SrP3 [C2/m], electrons by HSE06 + SOC -> thermopower S with 1e+18 carriers/cm³ at 300 K -430 uV/K, thermopower S with 1e+19 carriers/cm³ at 300 K -241 uV/K, thermopower S with 1e+20 carriers/cm³ at 300 K -106 uV/K, thermopower S with 1e+21 carriers/cm³ at 300 K -24 uV/K
NiNb3Si3 [C2/m] by DFT (r2SCAN) -> partial DOS of Nb 4d states at EF per eV and Nb atom 0.86, partial DOS of Ni 3d states at EF per eV and Ni atom 0.33, partial DOS of Si 3p states at EF per eV and Si atom 0.10
Au3MnLa2Ge4 [P-4m2] by DFT (r2SCAN) -> absolute local spin moment on Mn including SOC 3.97 μB, total ms (with SOC) 4.23 μB per formula unit
PtVTe5 [Cmcm] by r2SCAN+rVV10 -> calculated electronic band gap of a single layer 0.00 eV
SnAuAg [R-3m] by DFT (r2SCAN) -> λ_dip (reflectance) 490 nm, reflectivity at the dip wavelength 52 %
MgLiNa2H5 [Cmc21] by DFT (r2SCAN) -> shortest Mg–H distance 1.86 Å, shortest Li–H distance 2.01 Å, shortest Na–H distance 2.19 Å
Sr2NiSe2O6Cl2 [P21/c] by r2SCAN+U -> elastic constant C46 0.2 GPa
Gd6H2C3O [C2/m] by DFT (r2SCAN) -> ρ × λ (worst axis) 81.4 ×10⁻¹⁶ Ω m², current spin polarisation P 80 %
Ni2PtFe4Mn [Cm] by PET-OMat-S (machine-learned potential) -> GH 52.38 GPa, Young's modulus E in the Hill approximation 142.3 GPa, Poisson's ratio (Hill) 0.358, longitudinal wave velocity of the polycrystalline aggregate 4.906 km s⁻¹, transverse wave speed cT in a polycrystalline solid 2.308 km s⁻¹, θD from elastic constants 333.5 K
amorphous 29.3Y2O3–49.6SiO2–21.1Al2O3 (mol%) by r2SCAN with HSE06's shift (remark: a learned potential made the glass) -> calculated optical band gap Eg from the Tauc plot 6.074 eV, n at 633 nm 1.750
Ti5Rh6Pd [Immm] by DFT (r2SCAN) -> bare intraband plasma frequency ħω_p 2.71 eV, lowest principal unscreened plasma frequency 2.42 eV, energy of the lowest-lying plasmon 10.64 eV, percentage of solar radiation absorbed by an opaque slab 43 %, T_vis of a 10 nm film 17 %, spectral width of the hyperbolic regime 0.00 eV
Y6Al2Sb [Immm], 121Sb Mössbauer spectrum by DFT (r2SCAN) -> site-averaged isomer shift δIS (rel. to InSb) 1.19 mm/s
Mg4CdSe5 [P3m1], P on Se's site by r2SCAN+rVV10, against HSE06's band edges -> acceptor ionization energy 1.03 eV, min(ET − EV, EC − ET) for the deepest defect level 1.03 eV, defect emission peak energy 1.23 eV, classical barrier for nonradiative carrier capture 1.06 eV
C18H32CuN2O16 [P-1] by r2SCAN+rVV10 -> nitrogen 2p occupation number per atom 3.5, VBM-referenced center of mass of the occupied N 2p partial DOS -7.24 eV, hydrogen 1s occupation number per atom 0.5, VBM-referenced center of mass of the occupied H 1s partial DOS -6.46 eV, copper 3d occupation number per atom 9.2, VBM-referenced center of mass of the occupied Cu 3d partial DOS -1.88 eV
silver metasilicate [P212121], non-spin-polarized by DFT (r2SCAN) -> formation enthalpy -1.58 eV/atom
MnMo4 [R-3m] by MS-PBEl (remark: not the ground state) -> volume per atom 15.1 Å^3/atom